First-principles data

Within PET-OMAD-S (machine-learned potential), orthorhombic AlVO$_4$ (aluminum vanadate) (Cmcm, No. 63) is found to have a lowest zone-center optical phonon frequency (negative if imaginary) of 191.6 cm^-1, a mean linear expansion coefficient α at 300 K of 6.089 ×10⁻⁶ K⁻¹, a Grüneisen γ(300 K) of 0.729, a heat capacity C$_p$ at 300 K of 103.26 J/(mol K) and a S at 298.15 K of 84.36 J/(mol K).
Within PBEsol+DMFT, tetragonal Mn$_2$Hf$_2$CSi$_2$ (I4/mmm, No. 139) is found to have an electronic heat capacity coefficient of 37.688 mJ/(mol K²).
Within r²SCAN, Hf4Ni3Pt (Pmm2) is found to have an energy above the convex hull of 17 meV atom⁻¹, an E$_{coh}$ of 6.30 eV/atom, a D(E$_F$) of 0.55 per eV per atom, a band-structure Sommerfeld coefficient γ$_{band}$ of 10.32 mJ/(mol K²), a crystal density of 13.46 g cm⁻³ and a heat of formation with spin-orbit effects included of -0.671 eV/atom.
Within r2SCAN+rVV10, cubic InSnBi$_2$ (Fm-3m, No. 225) is found to have an energy above the convex hull of 164 meV atom⁻¹, an E$_{coh}$ of 2.66 eV/atom, a D(E$_F$) of 0.63 per eV per atom, a band-structure Sommerfeld coefficient γ$_{band}$ of 5.96 mJ/(mol K²), a crystal density of 9.43 g cm⁻³ and a heat of formation with spin-orbit effects included of 0.141 eV/atom.
Within r²SCAN, orthorhombic ScNbPd$_2$Sn$_2$ (Pmn2$_1$, No. 31) is found to have a vib. entropy (50 K) of 17.4 J/(mol K), a vib. entropy (100 K) of 64.8 J/(mol K), a vib. entropy (200 K) of 146.4 J/(mol K), a vib. entropy (298 K) of 201.0 J/(mol K), a vib. entropy (600 K) of 303.0 J/(mol K) and a vib. entropy (1000 K) of 378.6 J/(mol K).
Si-B-Zr-O glass (cation ratio Si:B:Zr = 70:25:5) was studied in r2SCAN+rVV10 (remark: a learned potential made the glass), where its S$_{vib}$(300 K) equals 1.71 k_B per atom and its ZPE equals 109 meV atom⁻¹.
Within PBEsol+DMFT, orthorhombic InRuO$_3$ (Pnma, No. 62) (lattice parameters set to YRuO$_3$ values) is found to have an electronic heat capacity coefficient of 51.45 mJ/(mol K²).
Within r²SCAN, orthorhombic Sc$_2$FeCo$_2$ (Immm, No. 71) is found to have an energy above the convex hull of 94 meV atom⁻¹, an E$_{coh}$ of 4.62 eV/atom, a D(E$_F$) of 0.65 per eV per atom, a band-structure Sommerfeld coefficient γ$_{band}$ of 7.70 mJ/(mol K²) and a crystal density of 5.66 g cm⁻³.
hexagonal Zr$_5$In$_3$Ga (P6$_3$/mcm, No. 193) was studied in ab initio molecular dynamics (r2SCAN, at a learned potential's melting point), where its ΔH$_{fus}$ (AIMD) equals 237.6 kJ/mol, its ΔV$_{fus}$/V$_{solid}$ equals 4.6 %, its mean atomic volume of the crystal at the computed melting point from first-principles molecular dynamics equals 23.00 Å³/atom, its melt density from ab initio molecular dynamics at the calculated melting temperature equals 6.68 g cm⁻³, its atom-averaged self-diffusivity of the melt at the predicted melting point from first-principles molecular dynamics equals 0.8 10⁻⁵ cm²/s and its AIMD density of states at the Fermi level of the liquid at the calculated melting point equals 0.90 per eV and atom.
YMg5Pt2 (Immm) was studied in r²SCAN, where its energy above the convex hull equals 49 meV atom⁻¹, its E$_{coh}$ equals 3.65 eV/atom, its D(E$_F$) equals 0.45 per eV per atom, its band-structure Sommerfeld coefficient γ$_{band}$ equals 8.48 mJ/(mol K²), its crystal density equals 5.99 g cm⁻³ and its heat of formation with spin-orbit effects included equals -0.628 eV/atom.
Within r2SCAN+rVV10, rhombohedral CdIn$_4$As$_4$S (R3m, No. 160) is found to have a vib. entropy (50 K) of 67 J/(mol K), a vib. entropy (100 K) of 156 J/(mol K), a vib. entropy (200 K) of 293 J/(mol K), a vib. entropy (298 K) of 385 J/(mol K), a vib. entropy (600 K) of 554 J/(mol K) and a vib. entropy (1000 K) of 681 J/(mol K).
monoclinic Cd$_2$Ge$_2$As$_3$P (C2, No. 5) was studied in r2SCAN+rVV10, where its constant-volume heat capacity (Cv, 50 K) equals 64.8 J/(mol K), its constant-volume heat capacity (Cv, 100 K) equals 121.6 J/(mol K), its constant-volume heat capacity (Cv, 200 K) equals 170.4 J/(mol K), its constant-volume heat capacity (Cv, 298 K) equals 185.6 J/(mol K), its constant-volume heat capacity (Cv, 600 K) equals 196.0 J/(mol K) and its constant-volume heat capacity (Cv, 1000 K) equals 198.4 J/(mol K).